{"compound": "CoCrVO5", "space_group": "C2/c", "method": "r2SCAN+U", "unit cell volume [Å³]": 377.6, "number of atoms in the cell": 32}
{"compound": "Be2PdSe3", "space_group": "P4_2/mmc", "method": "r²SCAN", "unit cell volume [Å³]": 224.4, "number of formula units Z": 2}